Calculated properties

| Compound | Space group | Theory | Result |
|---|---|---|---|
| CeRaS3 | Pnma | r²SCAN+rVV10 | unit cell volume (Z = 4) 582.2 Å³ |
| Bi2Pt | Fm-3m | optB88-vdW | conventional cell volume 330.7 Å³; number of atoms in the cell 12 |
| Au3In3PdSn3 | P3m1 | DFT-r2SCAN | volume of the conventional unit cell 229.3 Å³; number of formula units Z 1 |
| AuCo2InSn4 | P-3m1 | DFT-HSE06 | cell volume 161.0 Å³; number of formula units Z 1; volume per atom 20.12 Å³ |
| wurtzite CdS | - | DFT-PBEsol | unit-cell volume (Z = 2) 99.27 Å³ |
| AlLuO3 | P21/m | DFT-r2SCAN | unit-cell volume (10 atoms) 110.6 Å³ |
| Pb3Ag2Zn2P4 | P-3m1 | DFT-PBEsol | unit-cell volume (Z = 1) 231.9 Å³ |
| Ca2H5Rh | P4/nmm | DFT-r2SCAN | unit cell volume 186.4 Å³; number of formula units Z 2 |
| Bi2CaN6Zn3 | P1 | r²SCAN+D3(BJ)-ATM | cell volume 175.4 Å³; number of atoms in the cell 12 |
| MnPd2Sc | P4/mmm | DFT-r2SCAN | volume of the unit cell 65.64 Å³; number of atoms in the cell 4 |
| ZrTaFe3Co | R3m | PET-OMat-S (machine-learned potential) | cell volume (hexagonal axes, Z = 3) 245.3 Å³ |
| SrLa2Nb2O9 | R32 | DFT-r2SCAN | unit-cell volume (hexagonal axes) 546.0 Å³; number of atoms in the cell 42; volume per atom 13.00 Å³ |
| LaCuS2 | P63/mmc | DFT-r2SCAN | unit cell volume (8 atoms) 236.1 Å³ |
| Sb2Te5 | P-3m1 | rev-vdW-DF2 | cell volume 222.4 Å³; number of formula units Z 1; volume per atom 31.77 Å³ |
| CaLu2P4Ti | P2/m | MACE-MPA-0 (machine-learned potential) | volume of the unit cell (Z = 1) 161.2 Å³ |
| Te4TiZr | C2/m | rev-vdW-DF2 | volume of the unit cell 338.6 Å³; number of formula units Z 2 |
| WRh2Cu | Pmmm | PET-MAD-S 1.6 (machine-learned potential) | cell volume 55.43 Å³; number of atoms in the cell 4 |
| Ca2O6SnTi | Fm-3m | LAK | cell volume 496.8 Å³; number of formula units Z 4 |
| Hf3NbO8 | Pmm2 | MACE-MPA-0 (machine-learned potential) | conventional cell volume 134.3 Å³; number of atoms in the cell 12 |
| CS2 | Pbcn | optB88-vdW | unit-cell volume 307.7 Å³; number of atoms in the cell 12; volume per atom 25.64 Å³ |
| FeNi | Pm-3m | DFT-PBE | unit cell volume 23.34 Å³; number of formula units Z 1; volume per atom 11.67 Å³ |
| Cl6Tl3V | P21/c | r²SCAN+U+rVV10 | unit cell volume (20 atoms) 559.0 Å³ |
| Fe3Li4MnO8 | C2/m | r²SCAN+U | cell volume 292.5 Å³; number of formula units Z 2 |
| NbTe3 | Cmcm | r²SCAN+rVV10 | volume of the conventional unit cell (16 atoms) 428.1 Å³ |
| CaCd2Te4Zn | R3m | AM05 | cell volume (hexagonal axes) 840.1 Å³; number of formula units Z 3; volume per atom 35.00 Å³ |
| Au4CaIn5 | C2/m | DFT-r2SCAN | unit cell volume 467.0 Å³; number of formula units Z 2; volume per atom 23.35 Å³ |
| ordered Zr0.5Ti0.5C | C2/m | r²SCAN+rVV10 | unit-cell volume (16 atoms) 186.2 Å³ |
| K2NiSb2 | Cmcm | DFT-r2SCAN | unit-cell volume (Z = 4) 669.6 Å³ |
| AgBi2O6 | P42/mnm | DFT-PBEsol | cell volume V 246.6 Å³; number of atoms in the cell 18; volume per atom 13.70 Å³ |
| Fe2NpSi2 | I4/mmm | DFT-PBEsol | unit cell volume 141.7 Å³; number of formula units Z 2 |
| C2TaV | P-3m1 | MACE-MPA-0 (machine-learned potential) | unit cell volume 42.25 Å³; number of atoms in the cell 4 |
| Co2Ge3La2PbSi2 | C2 | DFT-r2SCAN | volume of the conventional unit cell (20 atoms) 384.6 Å³; volume per atom 19.23 Å³ |